Computed values

Crystal, Space group, Method, Remark, Result
Sn7Ru3, "Im-3m, no. 229", AM05, -, volume of the conventional unit cell (40 atoms) 811.2 Å³
Zn3Cu2Ni, "P-3m1, no. 164", PBEsol, -, cell volume (Z = 2) 144.3 Å³
Pb2BiI, R-3m, PBEsol, -, "unit-cell volume (hexagonal axes, 12 atoms) 430.1 Å³"
SrCoGaO6, P-31c, r2SCAN, -, conventional cell volume 233.8 Å³; number of formula units Z 2
HfTlAlBi2, P-4m2, PBEsol, -, unit cell volume (Z = 1) 155.2 Å³; volume per atom 31.03 Å³
full-Heusler Co2MnAs, -, r2SCAN, -, unit cell volume 188.8 Å³; number of atoms in the cell 16
LaGdCr2O6, P4/mmm, PBE+U, -, unit cell volume 117.8 Å³; number of atoms in the cell 10
CrK3S4, "Fmm2, no. 42", r2SCAN+rVV10, -, volume of the unit cell 857.9 Å³; number of atoms in the cell 32
MgAl2P3O12, "Cc, no. 9", r2SCAN, -, cell volume (72 atoms) 1511 Å³
Pt2PbO6, "Pmn21, no. 31", r2SCAN, -, unit cell volume 231.7 Å³; number of formula units Z 2; volume per atom 12.87 Å³
Al2S3, "R-3c, no. 167", CHGNet 0.3.0 (machine-learned potential), -, "cell volume (hexagonal axes, Z = 6) 521.7 Å³"
K2CuFeBr6, P4/mmm, PBE, -, unit cell volume 287.4 Å³; number of formula units Z 1
GaFeCd2O5, "Cc, no. 9", PBE+U, -, unit cell volume (36 atoms) 456.1 Å³
2H-WS2, P63/mmc, vdW-DF-cx, -, conventional cell volume 105.7 Å³; number of formula units Z 2; volume per atom 17.61 Å³
B4Se4ClF3, "Amm2, no. 38", LDA, -, cell volume 491.5 Å³; number of atoms in the cell 24
LuLaS3, "Pnma, no. 62", r2SCAN, -, volume of the conventional unit cell (20 atoms) 486.8 Å³
Ni4Au5Pd, "Cmmm, no. 65", HSE06, doubtful, volume of the unit cell 303.5 Å³; number of formula units Z 2
Zr3MoC4, R-3m, PET-MAD-S 1.6 (machine-learned potential), -, cell volume (hexagonal axes) 294.8 Å³; number of atoms in the cell 24
LuBiO2, R-3m, r2SCAN, -, unit cell volume (hexagonal axes) 210.9 Å³; number of formula units Z 3
Ga3YN4, "Pm-3m, no. 221", LDA, -, conventional cell volume 86.27 Å³; number of atoms in the cell 8
Mg11Hg4SiTe16, I-42m, HSEsol, -, cell volume V (Z = 2) 2140 Å³
AlTiNi2, "Fm-3m, no. 225", LDA, -, unit cell volume 192.5 Å³; number of atoms in the cell 16
beta-Mo2HfO8, "C2/c, no. 15", r2SCAN, -, conventional cell volume 568.0 Å³; number of atoms in the cell 44
IrTi, "Pnma, no. 62", vdW-DF-cx, -, unit cell volume (8 atoms) 119.4 Å³